Calculated properties

Formula  Symmetry  Method  Result
PbSi  P3m1  PBEsol  unit cell volume (Z = 3) 149.1 Å³
CrTa<sub>3</sub>ZrN<sub>5</sub>  R3m, #160  PBEsol  unit cell volume (hexagonal axes) 309.5 Å³; number of formula units Z 3
Ga<sub>2</sub>MoVSc<sub>2</sub>  P-4m2, #115  PET-OMat-S (machine-learned potential)  unit cell volume (6 atoms) 107.0 Å³; volume per atom 17.83 Å³
HfTa2W4  R-3m  r2SCAN  unit cell volume (hexagonal axes, Z = 18) 2250 Å³
SnInNi<sub>3</sub>S<sub>2</sub>  R-3m, #166  r2SCAN  unit cell volume (hexagonal axes, 21 atoms) 336.6 Å³; volume per atom 16.03 Å³
PuNpCs<sub>2</sub>Se<sub>4</sub>  P2/m, #10  r²SCAN+rVV10  unit cell volume 270.5 Å³; number of atoms in the cell 8; volume per atom 33.81 Å³
Cs3BaF5  P2/m  r2SCAN  unit cell volume 236.7 Å³; number of formula units Z 1
Mo<sub>2</sub>S<sub>3</sub>Te  Imm2, #44  PBE+D3(BJ)  unit cell volume 460.1 Å³; number of formula units Z 4; volume per atom 19.17 Å³
CrCaO<sub>3</sub>  Pnma, #62  HSE06  unit cell volume (Z = 4) 207.8 Å³; volume per atom 10.39 Å³
Ru9Co  P-6m2  SevenNet-0 (machine-learned potential)  unit cell volume 136.2 Å³; number of atoms in the cell 10
Ir<sub>5</sub>RuMoNb  Pmm2, #25  r2SCAN  unit cell volume 116.9 Å³; number of formula units Z 1; volume per atom 14.61 Å³
Fe<sub>2</sub>BaO<sub>4</sub>  P-31m, #162  r²SCAN+U  unit cell volume 221.9 Å³; number of atoms in the cell 14; volume per atom 15.85 Å³
YCuO<sub>2</sub>  C2/m, #12  HSE06  unit cell volume (8 atoms) 122.6 Å³
TiZrBa<sub>2</sub>N<sub>4</sub>  P4mm, #99  r²SCAN+SOC  unit cell volume (8 atoms) 136.9 Å³; volume per atom 17.11 Å³
PbCa<sub>2</sub>I<sub>6</sub>  P-31m, #162  rVV10  unit cell volume (Z = 1) 369.3 Å³
Ti<sub>2</sub>SrBaO<sub>6</sub>  P4/mmm, #123  PET-OMat-S (machine-learned potential)  unit cell volume 126.9 Å³; number of atoms in the cell 10; volume per atom 12.69 Å³